{"formula": "SrCu₃Se₃", "sg": "R3̄", "xc": "r²SCAN", "shortest Cu–Se distance [Å]": 2.43, "shortest Sr–Se distance [Å]": 3.07}
{"formula": "In₃AsSe₆", "sg": "P1̄", "case": "In-site vacancy (V_In), 2i, frac. coords. 0.24 0.68 0.28, growth conditions minimizing the defect's E_form", "xc": "r2SCAN+rVV10 with HSE06 band edges", "remark": "further charges may be stable", "E_form at the VBM (q = +1) [eV]": 0.47, "E_form at the VBM (q = -1) [eV]": 1.11, "E_form at the VBM (q = -3) [eV]": 3.22}
{"formula": "Cs₂AlTe₂I", "sg": "I4̄m2", "case": "(114)-oriented surface", "xc": "r²SCAN", "surface energy [J/m2]": 0.2}
{"formula": "Hg₂TlAlCl₄", "sg": "Cm", "xc": "HSE", "theoretical band gap [eV]": 1.7}
{"formula": "Ba₂ZrSe₂S₂", "sg": "I4/mmm", "xc": "DD-r2SCANH with spin-orbit coupling", "theoretical band gap [eV]": 1.4}
{"formula": "MgGaRhO₄", "sg": "P4₁22", "xc": "r²SCAN", "rigidity modulus [GPa]": 72.4, "Young's modulus E [GPa]": 192, "Poisson ratio": 0.33, "crystallographic density D_x [g/cm3]": 5.76, "bulk modulus [GPa]": 186, "universal anisotropy index A^U": 0.46}
{"formula": "K2Be3SiAs4", "sg": "C222", "xc": "r²SCAN", "mean Bader effective charge Q_B of K [e]": 0.80, "mean Bader effective charge Q_B of Be [e]": 1.58, "mean Bader effective charge Q_B of Si [e]": 1.23, "mean Bader effective charge Q_B of As [e]": -1.89}
{"formula": "TaCr₃Ga₂C₂", "sg": "P3m1", "xc": "r²SCAN", "density of states at the Fermi level with spin-orbit coupling [per eV per atom]": 0.25}
{"formula": "ZnCrP₂O₇", "sg": "P1̄", "xc": "r2SCAN+U", "electron effective mass [m0]": 0.54}
{"formula": "cubic spinel zinc gallate", "case": "substitutional Se impurity at the O site (Se_O), 1-in-16 replacement", "xc": "HSE", "remark": "doubtful: it includes the strain energy of another functional's geometry", "substitution energy [eV]": 4.7}
{"formula": "LuNi₂Ge₂", "sg": "I4/mmm", "xc": "r²SCAN", "unscreened intraband plasma energy [eV]": 5.09, "smallest eigenvalue of the unscreened plasma frequency tensor [eV]": 4.55, "position of the lowest plasmon resonance [eV]": 17.43, "plasmonic figure of merit −ε′/ε″ at 633 nm": 0.08, "α_s (opaque sample) [%]": 43, "T_vis of a 10 nm film [%]": 41}
{"formula": "Sr₄N₂S", "sg": "Cmcm", "xc": "r2SCAN+SOC", "remark": "The undoped crystal's own electrons and holes change the coefficient by 10 μV/K or more up to 10¹⁹ per cm³ at 900 K, and the second set's often at heavier doping and lower temperature too. Those values, of which some even have their sign reversed, hang on the gap, and on giving electrons and holes the same relaxation time. r2SCAN usually makes a gap too narrow. HSE06 gives these bands a gap of 1.32 eV", "600 K thermoelectric power (TEP) without doping [μV K⁻¹]": -495, "900 K thermoelectric power (TEP) without doping [μV K⁻¹]": -390}
{"formula": "ScZr₃F₁₅", "sg": "R3̄c", "xc": "HSE", "clamped-ion dielectric permittivity ε(∞)": 2.52, "optical index n": 1.59, "optical birefringence": 0.001, "reflectivity below the band gap": 0.051, "electronic part of the polarisability (α_el) [Å³ per formula unit]": 18.7}
{"formula": "Ir5GaAl4", "sg": "P4/mmm", "xc": "r²SCAN", "R(450 nm) [%]": 41, "R(550 nm) [%]": 43, "R(633 nm) [%]": 47, "R(650 nm) [%]": 47}
{"formula": "SrSnSe₂", "sg": "Cm", "case": "electron transport", "xc": "r2SCAN+SOC", "remark": "The undoped crystal's own electrons and holes change the coefficient by 10 μV/K or more up to 10¹⁸ per cm³ at 600 K and up to 10¹⁹ at 900 K, and the second set's often at heavier doping and lower temperature too. Those values hang on the gap, and on giving electrons and holes the same relaxation time. r2SCAN usually makes a gap too narrow. HSE06 gives these bands a gap of 0.62 eV", "maximum PF/τ at room temperature with a Seebeck coefficient of at least 100 μV/K in magnitude [×10¹⁰ W/(m K² s)]": 4.6, "maximum PF/τ at 600 K with a Seebeck coefficient of at least 100 μV/K in magnitude [×10¹⁰ W/(m K² s)]": 15, "maximum PF/τ at 900 K with a Seebeck coefficient of at least 100 μV/K in magnitude [×10¹⁰ W/(m K² s)]": 42}
{"formula": "Ga3AlO6", "sg": "R-3", "case": "Al vacancy, in the growth that favours it most", "xc": "r2SCAN with HSE06 band edges", "E_form at the VBM (q = +3) [eV]": 2.90, "E_form at the VBM (q = +2) [eV]": 3.25, "E_form at the VBM (q = +1) [eV]": 4.49, "E_form at the VBM (q = -2) [eV]": 9.34, "E_form at the VBM (q = -3) [eV]": 11.91}
{"formula": "CrPt₂Si₃", "sg": "Pmc2₁", "xc": "r²SCAN", "plasma energy [eV]": 2.77, "root-mean-square Fermi velocity [×10⁵ m/s]": 5.94, "figure of merit ρ_0λ [×10⁻¹⁶ Ω m²]": 40.0, "minimum plasma energy ħω_p [eV]": 1.97, "Drude plasma energy (maximum over directions) [eV]": 3.80, "ρλ product along the best axis [×10⁻¹⁶ Ω m²]": 22.8}
{"formula": "amorphous Ge28Si20Te30Se22", "xc": "r2SCAN+rVV10", "remark": "a learned potential made the glass", "⟨Z*⟩ of Ge [e]": 1.53, "⟨Z*⟩ of Se [e]": -1.67, "⟨Z*⟩ of Si [e]": 1.72, "⟨Z*⟩ of Te [e]": -1.36}
{"formula": "Ba2SrMoO6", "sg": "Fm-3m", "xc": "r²SCAN", "electric field gradient V_zz at Ba [×10²¹ V/m²]": 0.00, "electric field gradient V_zz at Sr [×10²¹ V/m²]": 0.00, "electric field gradient V_zz at Mo [×10²¹ V/m²]": 0.00, "electric field gradient V_zz at O [×10²¹ V/m²]": -1.29, "EFG asymmetry parameter η at the O site": 0.00, "abs(C_Q) for O [MHz]": 0.798}
{"formula": "CrTiO₄", "sg": "C2/m", "xc": "r2SCAN+U", "T_C [K]": 88, "MFA critical temperature T_c [K]": 172, "T_CW [K]": 172, "magnon band width [meV]": 66, "spin wave stiffness parameter D_sw [meV Å²]": 58, "A_ex [pJ/m]": 0.68}
{"formula": "Ni₈N", "sg": "Fm3̄m", "xc": "SOGGA", "average DOS within approximately ±0.4 eV of the Fermi level [states/eV per atom]": 1.514, "spin polarisation in the vicinity of the Fermi level [%]": -32.99, "maximum spin magnetic moment on a single atom [Bohr magnetons]": 0.623}
{"formula": "ZnMn(CO3)2", "sg": "R-3", "xc": "r2SCAN+U shifted to the HSE06 gap", "E_onset (direct absorption, α = 1/μm) [eV]": 5.51, "theoretical excess of the optical onset over the energy gap [eV]": 0.35, "E_onset (direct absorption, α = 10/μm) [eV]": 6.10, "absorption coefficient at 589 nm from direct transitions [per μm]": 0.00, "theoretical maximum power conversion efficiency of a 0.5 μm thick solar cell from direct absorption [%]": 0.0}
{"formula": "Mg₄IrCu", "sg": "I422", "xc": "PBEsol+SOC", "electron-phonon coupling parameter λ_ep": 0.12, "Σλ_ν/λ for the three lowest phonon branches (ν = 1–3) [%]": 38, "superconducting T_c [K]": 0.00, "T_c (anisotropic) [K]": 0.00, "Sommerfeld constant γ including the electron-phonon factor (1 + λ) [mJ/(K² mol of formula units)]": 3.1, "total DOS at the Fermi level (both spins) [per eV per atom]": 0.20}
{"formula": "ScHfAs₂", "sg": "R3̄m", "xc": "r²SCAN", "shortest Hf–As distance [Å]": 2.71, "shortest Sc–As distance [Å]": 2.72}